Computed values

Cd2MgS3 [P3m1, no. 156], (0001)-plane biaxial strain: -3% by r²SCAN → lattice strain Δd/d0 of the (0001) planes 2.788 %
GaAlCu3NiHf2 [P3m1, no. 156], (0001)-plane biaxial strain: +2.25% by r²SCAN → lattice strain Δd/d0 of the (0001) planes -1.309 %
AlBAs2 [R3m, no. 160], (0001)-plane biaxial strain: -2% by GGA-PBEsol → lattice strain Δd/d0 of the (0001) planes 0.802 %
Ti3Te4 [R-3, no. 148], (0001)-plane biaxial strain: +1% by r²SCAN → lattice strain Δd/d0 of the (0001) planes -1.151 %
W4S3Se5 [P3m1, no. 156], (0001)-plane biaxial strain: +2.4% by r2SCAN+D3(BJ) → lattice strain Δd/d0 of the (0001) planes -0.912 %
SiP [P-3m1], -0.5% biaxial strain in the (0001) plane by r2SCAN+D3(BJ) → lattice strain Δd/d0 of the (0001) planes 0.425 %